Calculated properties

We ran r2SCAN+D3 on BeTe (space group F-43m) and found that its unit cell volume is 177.8 Å³ and its number of atoms in the cell is 8. We ran r²SCAN on YSc2AuO (space group P4/mmm) and found that its cell volume is 89.70 Å³, its number of formula units Z is 1 and its volume per atom is 17.94 Å³. When RuCo8 (space group I4/mmm) is calculated with MACE-MPA-0 (machine-learned potential), the unit cell volume (Z = 2) is 203.5 Å³ and the volume per atom is 11.31 Å³. When Mn2Sc2S5 (space group C2/m) is calculated with r2SCAN+rVV10, the volume of the unit cell (Z = 2) is 373.9 Å³ and the volume per atom is 20.77 Å³. We ran r²SCAN on ScAlSiO5 (space group P21/c) and found that its unit cell volume is 405.4 Å³ and its number of atoms in the cell is 32. We ran GGA-PBE on Hf3NbC2N2 (space group Cm) and found that its unit cell volume (16 atoms) is 189.5 Å³ and its volume per atom is 11.85 Å³. We ran GGA-PBEsol on K5AuI2Br2 (space group Cm) and found that its conventional cell volume is 769.6 Å³, its number of atoms in the cell is 20 and its volume per atom is 38.48 Å³. When FePt2Ni (space group P4/mmm) is calculated with SevenNet-0 (machine-learned potential), the volume of the conventional unit cell (4 atoms) is 54.27 Å³.